Simulation summary

- Cl3Mg3P (No. 221): PBEsol lowest q = 0 optical phonon frequency ν_opt (minus sign if imaginary) 89.13 cm⁻¹, one-third of the trace of the high-frequency dielectric tensor 4.573, isotropically averaged linear thermal expansion coefficient (TEC) at 300 K 17.69 ×10⁻⁶ K⁻¹, Grüneisen constant γ at 300 K 1.569, Cp at 300 K 165.76 J/(mol K), entropy at 298.15 K 218.54 J/(mol K)
- Co2Ge2Ru4Si (No. 38): PBEsol+DMFT Sommerfeld parameter γ 68.310 mJ/(mol K²)
- HfMo2N4V (No. 156), (0001)-plane biaxial strain: -0.5%: PBEsol+DMFT Sommerfeld parameter γ 15.328 mJ/(mol K²)
- NbNi3Pt6Sc2 (No. 12): PBEsol+DMFT Sommerfeld parameter γ 15.67 mJ/(mol K²)
- a-Ge22Se39Te39: r2SCAN+rVV10 (remark: a learned potential made the glass) S_vib(300 K) 5.35 k_B per atom, zero-point energy 23.8 meV/atom
- Co3Cr2Ir3 (No. 69), [100] axis strained uniaxially by +2.25%: PBEsol+DMFT Sommerfeld parameter γ 47.128 mJ/(mol K²)
- TlGaTe2 (thallium gallium ditelluride) (No. 140): PBEsol, quasi-harmonic to first order, at constant pressure, with the electrons' part, if any Cp at 300 K (PBEsol) 101.6 J/(mol K)
- a-Sn0.57In0.43O1.785: r2SCAN+rVV10 (remark: a learned potential made the glass) S_vib(300 K) 2.51 k_B per atom, zero-point energy 65.4 meV/atom
- eta-carbide-type OTi3Zn3: r2SCAN, harmonic r2SCAN vibrational entropy at 298 K 184.1 J/(mol K), highest optical phonon frequency at the Gamma point calculated with r2SCAN without LO/TO splitting 497 cm⁻¹, r2SCAN imaginary soft-mode frequency (most negative value, 0 if none) 0 cm⁻¹, lowest zone-center optical phonon frequency from r2SCAN (imaginary modes shown as negative) 89 cm⁻¹, r2SCAN phonon frequency averaged over all modes 232 cm⁻¹, r2SCAN-calculated energy of zero-point motion 43.2 meV/atom
- Pd6Bi2P (Fm-3m): r2SCAN energy above the hull (EAH) 64 meV/atom, cohesive energy of the solid 3.94 eV per atom, DOS at the Fermi level 0.26 per eV per atom, unenhanced Sommerfeld coefficient γ 5.49 mJ/(mol K²), mass density 11.29 g/cm³, formation energy E_f calculated with spin–orbit coupling (SOC) -0.267 eV per atom
- CoCuNi2 (No. 123): r2SCAN energy above the hull (EAH) 35 meV/atom, cohesive energy of the solid 4.46 eV per atom, DOS at the Fermi level 0.74 per eV per atom, unenhanced Sommerfeld coefficient γ 7.00 mJ/(mol K²), mass density 9.25 g/cm³
- FeSc2Si2 (No. 12): PBEsol+DMFT Sommerfeld parameter γ 10.050 mJ/(mol K²)
- Ir3Ni4 (No. 139): r2SCAN energy above the hull (EAH) 76 meV/atom, cohesive energy of the solid 5.65 eV per atom, DOS at the Fermi level 1.11 per eV per atom, unenhanced Sommerfeld coefficient γ 18.27 mJ/(mol K²), mass density 15.59 g/cm³, formation energy E_f calculated with spin–orbit coupling (SOC) 0.049 eV per atom
- Cu5Sn4 with 5/15 substitution of Cu atoms by Pt: r2SCAN (V_compound − V_elements)/V_elements -7.15 %, formation enthalpy ΔHf -0.281 eV/atom, ΔE vs. competing phases 0.017 eV/atom
- CuTi2 (No. 139): r2SCAN, harmonic upper-to-lower edge frequency ratio of the lowest phonon band gap (r2SCAN, 1 if no gap) 1, r2SCAN-calculated energy of zero-point motion 35.4 meV/atom, r2SCAN vibrational entropy at 298 K 90.9 J/(mol K)
- CGaV3 (No. 63): r2SCAN+DMFT at 600 K with a fixed double counting smaller of the magnetic-ion shares of the valence and conduction band edge states in DMFT, taken as 0 when no gap exists or a wide band sets it 0.00 %, electronic heat capacity coefficient by DMFT 7.10 mJ/(mol K²)